[SOGGA] BeCdSe2 [I-42d, no. 122]: calculated smallest direct gap = 1.810 eV
[HSE06 + spin-orbit coupling] PtAu2F6 [P21/c, no. 14], holes in the valence band: Seebeck coefficient at 600 K (doping 1e+18 per cm³) = 764 μV/K, Seebeck coefficient at 600 K (doping 1e+19 per cm³) = 566 μV/K, Seebeck coefficient at 600 K (doping 1e+20 per cm³) = 368 μV/K, Seebeck coefficient at 600 K (doping 1e+21 per cm³) = 177 μV/K
[r2SCAN] Cs3Mn3GaAsF9 [C222]: largest atomic moment = 4.27 μB, magnetisation = 0.00 T, lead of parallel spins over the best other order = -29.1 meV per magnetic atom
[r²SCAN+rVV10] SbAsTe3 [Pnma], at 300 K: frequency below which heat is carried (50%) = 25 cm-1, frequency below which heat is carried (90%) = 98 cm-1
[PBEsol+U] melilite-type Eu2MgSi2O7 (remark: without LO-TO splitting): highest zone-center phonon = 981 cm⁻¹
[r2SCAN] ordered Mo3Ge0.5Si0.5 [Pm-3, no. 200]: volume = 14.8 Å³ per atom
[r2SCAN] Sc5TiZn6 [Cmmm, no. 65]: plasma frequency = 3.20 eV, rms Fermi velocity = 3.27 ×10⁵ m/s, resistivity times mean free path = 17.4 ×10⁻¹⁶ Ω m², lowest plasma frequency = 2.97 eV, highest plasma frequency = 3.34 eV, resistivity times mean free path along best axis = 15.8 ×10⁻¹⁶ Ω m²
[PBEsol] ZnGeO3 [C2/c, no. 15]: volume = 11.2 Å³ per atom
[r2SCAN] YZr2In [Cmcm, no. 63]: bulk modulus = 70 GPa
[r2SCAN] GeO [P212121, no. 19], at 600 kelvin: lattice thermal conductivity = 1.5 W/(m K), isotopically pure lattice thermal conductivity = 1.5 W/(m K), lattice thermal conductivity in 100 nm grains = 1.3 W/(m K), lattice thermal diffusivity = 0.58 mm²/s, isochoric heat capacity = 2.55 MJ/(m³ K), heat capacity weighted anharmonic linewidth percent of frequency = 6.4
[r2SCAN] Ta2Ga [I4/mcm, no. 140]: formation energy = -0.31 eV per atom
[r2SCAN] CoInGa2 [Cmcm, no. 63]: quadrupole coupling size (In) = 355 MHz, highest NQR line (In) = 56.9 MHz, field gradient Vzz (Ga) = 5.81 ×10²¹ V/m², field gradient's asymmetry (Ga) = 0.63, quadrupole coupling size (Ga) = 24.0 MHz, highest NQR line (Ga) = 12.8 MHz
[r2SCAN] BaSbF5 [Pbcm, no. 57]: energy above hull = 0.0 meV/atom, cohesive energy = 4.56 eV/atom, density = 4.79 g/cm³, formation energy with spin-orbit coupling = -3.268 eV/atom
[PBEsol] MgLu2SiO6 [R-3, no. 148]: lowest optical phonon at the zone centre (negative if imaginary) = 90.72 cm⁻¹, mean electronic relative permittivity = 4.189, long-wavelength refractive index (mean over directions) = 2.047
[r2SCAN] brannerite-type ZnV2O6(20-1) slab, outermost layer O, subsurface V, from the bulk band edges: surface ionization energy = 8.95 eV
[r2SCAN] CaNi3Cu2 [P6/mmm, no. 191]: hydrostatic bulk modulus = 121 GPa
[r²SCAN with HSE06 band edges] Ba3Si2B6O16 [P-1], B vacancy, site 2i at 0.48 0.09 0.25, in the growth that favours it most (remark: further charges may be stable): formation energy with Fermi level at valence band top (charge +3) = 3.67 eV, formation energy with Fermi level at valence band top (charge +2) = 4.13 eV, formation energy with Fermi level at valence band top (charge +1) = 3.63 eV, formation energy with Fermi level at valence band top (charge 0) = 5.28 eV, formation energy with Fermi level at valence band top (charge -1) = 7.31 eV, formation energy with Fermi level at valence band top (charge -2) = 9.79 eV
[PBEsol] chalcopyrite ZnSnN2 [I-42d], +1% biaxial strain in the (001) plane, other dimensions held: lowest optical phonon at the zone centre (negative if imaginary) = 137.6 cm⁻¹
[MS0] Ti2MoGa2 [C2/m, no. 12]: density of states within about 0.2 eV of the Fermi level = 0.615 states/eV per atom
[r²SCAN with HSE06 band edges] Cu2GeSe3 [Cc], Nd on Cu's site, site 4a at 0 0.08 0, in the growth that favours it most (remark: further charges may be stable): formation energy with Fermi level in mid gap = 2.50 eV
[DD-r²SCANH] Be3ZnSe4 [P-43m, no. 215], under 8 GPa: calculated smallest direct gap = 3.812 eV
[r²SCAN + spin-orbit coupling] CdPdF4 [I4/mcm, no. 140]: valence spin splitting = 0.00 meV, valence spin splitting coefficient α = 0.00 eV Å, conduction spin splitting = 0.00 meV, conduction spin splitting coefficient α = 0.00 eV Å
[r²SCAN+rVV10] K3Pa2PuSe6 [C2/m, no. 12]: mean Bader basin volume (K) = 21.1 Å³, mean Bader basin volume (Pa) = 22.5 Å³, mean Bader basin volume (Pu) = 22.7 Å³, mean Bader basin volume (Se) = 36.7 Å³
[r²SCAN+U] Rb2CuNiCl6 [I4/mmm, no. 139]: energy above hull = 35 meV/atom, density = 3.51 g/cm³
[HSE06] BaCaSn(001) slab [Pnma, no. 62], 14.3 Å thick film: surface electron affinity = 1.89 eV
[r2SCAN] Pd2SnS3 [P-3m1, no. 164]: plasma frequency = 2.71 eV, rms Fermi velocity = 3.56 ×10⁵ m/s, resistivity times mean free path = 26.2 ×10⁻¹⁶ Ω m², lowest plasma frequency = 2.70 eV, highest plasma frequency = 2.71 eV, resistivity times mean free path along best axis = 25.2 ×10⁻¹⁶ Ω m²
[r²SCAN with HSE06 band edges] ScAs on c-BN(001) (remark: this method failed its lab check): electron barrier = 3.08 eV, hole barrier = 2.70 eV
[r2SCAN] WFe14Al [P4/mmm, no. 123]: sizes of spin moments (with spin-orbit coupling, W) = 0.72 μB, net spin moment (with spin-orbit coupling) = 33.89 μB per formula unit
[r²SCAN + spin-orbit coupling] ScMoFe4 [F-43m, no. 216]: spin magnetisation = 1.18 T
[r²SCAN+rVV10] cubic Al (110)/monoclinic AlGa3N4 (010) [wurtzite (11-20)]: shortest distance across = 1.87 Å, interface dipole = -0.0604 eV
[r2SCAN] Dy5NiPb3 [P63/mcm, no. 193]: states at Fermi level with spin-orbit coupling = 0.78 per eV per atom
[r2SCAN] Tb2OSeF2 [P63/m, no. 176]: strongest Raman line = 161 cm-1, mean electronic permittivity = 4.43